DFT results

At the PET-MAD-S 1.6 (machine-learned potential) level, CdSiF6 (R-3) shows a bulk modulus of 27 GPa.
According to SevenNet-l3i5 (machine-learned potential), NiCo₃Fe₈ (C2/m) has a bulk modulus of 263 GPa.